First-principles data

HISS run on Ni₄AgSe₈ (space group F-43m), +2.4% [111] uniaxial strain finished: cell volume per atom = 20.0 Å³/atom
PBEsol+D3(BJ) run on rocksalt barium oxide finished: cell volume per atom = 20.2 Å³/atom